DFT results

When Ca2NiRhZn (space group Imm2) is calculated with r2SCAN+rVV10, the unit cell volume is 191.9 Å³, the number of formula units Z is 2 and the volume per atom is 19.19 Å³.
When PbTe7Zn6 (space group R3m) is calculated with r2SCAN meta-GGA, the unit cell volume (hexagonal axes, 42 atoms) is 1288 Å³.
When AlGaO4Po (space group I-4m2) is calculated with r2SCAN meta-GGA, the unit cell volume is 265.1 Å³, the number of atoms in the cell is 14 and the volume per atom is 18.93 Å³.
When CdPbS3Sn (space group P3m1) is calculated with DFT (PBEsol), the unit cell volume is 138.0 Å³ and the number of formula units Z is 1.
When Na4AuPb (space group Fmmm) is calculated with r2SCAN meta-GGA, the unit cell volume is 1253 Å³ and the number of formula units Z is 8.
When Mg2Sn2SbPAs2 (space group P1) is calculated with HSE06 hybrid DFT, the unit cell volume (16 atoms) is 454.2 Å³ and the volume per atom is 28.39 Å³.
When Bi2CaSe4 (space group R-3m) is calculated with r2SCAN meta-GGA, the unit cell volume (hexagonal axes) is 615.1 Å³, the number of atoms in the cell is 21 and the volume per atom is 29.29 Å³.
We ran DFT (PBEsol) on Cu2FrRbTe2 (space group Cm) and found that its unit cell volume is 399.3 Å³ and its number of atoms in the cell is 12.
We ran DFT (PBEsol) on Ag2Au3In2 (space group C2/m) and found that its unit cell volume (14 atoms) is 261.4 Å³ and its volume per atom is 18.67 Å³.
We ran vdW-DF-cx on HfNbSTe3 (space group P3m1) and found that its unit cell volume is 156.6 Å³ and its number of atoms in the cell is 6.
We ran DFT (PBEsol) on Al2Li3Sb2 (space group C2/m) and found that its unit cell volume (Z = 2) is 290.1 Å³.
When CdNa2S4Si (space group Pmn21) is calculated with HSE06 hybrid DFT, the unit cell volume is 393.1 Å³, the number of atoms in the cell is 16 and the volume per atom is 24.57 Å³.
We ran DFT (PBE) on HfO6Pb2Zr (space group P4/mmm) and found that its unit cell volume is 145.0 Å³ and its number of atoms in the cell is 10.
We ran PBE0 on Al14Ca12O33 (space group I-4) and found that its unit cell volume (118 atoms) is 1717 Å³ and its volume per atom is 14.55 Å³.
We ran r2SCAN meta-GGA on Co4Ti3Zn (space group R-3m) and found that its unit cell volume (hexagonal axes, 24 atoms) is 304.3 Å³.
When AgAuRb2S2 (space group C2/m) is calculated with optB88-vdW, the unit cell volume (Z = 2) is 397.0 Å³ and the volume per atom is 33.08 Å³.
When Hg3S2Te3Zn2 (space group Imm2) is calculated with Stillinger-Weber (force field), the unit cell volume is 550.1 Å³ and the number of atoms in the cell is 20.
We ran r2SCAN+rVV10 on CIY (space group C2/m) and found that its unit cell volume is 294.6 Å³, its number of formula units Z is 4 and its volume per atom is 24.55 Å³.
When Cd2S3Zn (space group Cmc21) is calculated with DFT (PBE), the unit cell volume (Z = 4) is 574.7 Å³.
We ran r2SCAN meta-GGA on DyHg (space group Pm-3m) and found that its unit cell volume is 50.20 Å³ and its number of atoms in the cell is 2.
We ran DFT (PBEsol) on Pb4Si3Sn3 (space group Imm2) and found that its unit cell volume is 644.3 Å³ and its number of formula units Z is 2.
When Al3InP2As2 (space group Fmm2) is calculated with GFN1-xTB (tight binding), the unit cell volume is 721.7 Å³ and the number of formula units Z is 4.
When Al2CGd (space group R-3m) is calculated with r2SCAN meta-GGA, the unit cell volume (hexagonal axes) is 450.0 Å³ and the number of atoms in the cell is 24.
We ran r2SCAN meta-GGA on GeNiOsSi3Y2 (space group Pm) and found that its unit cell volume is 139.5 Å³ and its number of formula units Z is 1.